DFT results

Crystal & Space group & Case & Method & Remark & Result \\
\hline
bixbyite indium oxide & Ia-3 & substitutional boron on the oxygen site & r2SCAN with HSE06 band edges & further charges may be stable & transition level ε(+1/0) measured down from the CBM 0.03 eV \\
CaRh2In2 & P4/mbm & - & r2SCAN & - & resistivity–mean free path product along the worst axis 19.8 ×10⁻¹⁶ Ω m² \\
Cs4MnF6 & R-3c & - & HSE06 & - & maximum absolute site-projected moment within Mn spheres 4.30 Bohr magnetons \\
wurtzite-stannite Cu2HgGeS4 & Pmn21 & Ho on Hg's site, in the growth that favours it most & r2SCAN with HSE06 band edges & - & formation energy with the Fermi level at midgap 1.10 eV \\
SrC4O4·3H2O & P-1 & - & r2SCAN+rVV10 & - & elastic tensor component C24 -3.8 GPa; elastic tensor component C25 9.7 GPa; elastic tensor component C26 5.6 GPa; elastic tensor component C34 7.7 GPa; elastic tensor component C35 23.6 GPa; elastic tensor component C36 4.6 GPa \\
C14H14N12O6Zn & P-1 & - & r2SCAN+rVV10 & - & calculated bandgap energy 2.99 eV \\
KMnUS3 & Cmcm & - & r2SCAN & - & D(EF) with spin-orbit interaction 0.22 per eV per atom \\
K2PbO2 (potassium plumbite) & P-1 & neutral oxygen vacancy & r2SCAN & - & net magnetic moment of the vacancy supercell relative to the pristine supercell 0.00 Bohr magnetons \\
Ba4NiBiO8 & Cmmm & +4.5% uniaxial strain along [001] & PBEsol+DMFT & - & maximum PM-phase persistent d-shell moment 0.702 Bohr magnetons; maximum equal-time d-shell moment 1.327 Bohr magnetons; quasi-particle mass in units of the bare band mass 3.218 \\
Cd(0001) [P6_3/mmc] grown on CaGe2O5(10-1) [P-1] & - & - & r2SCAN+rVV10 & - & shortest interfacial contact distance 2.22 Å; interfacial dipole shift -2.69 eV \\
C10H15Br2Cl3O & P2_1 & - & r2SCAN+rVV10 & - & ΔEf -0.22 eV/atom \\
c-silicon & - & pair made of an interstitial nickel atom and a substitutional sulfur dopant & r2SCAN & S_Si–Ni_i(-1) has rearranged away from the named sites & transition level ε(0/-1) measured from the VBM 0.66 eV \\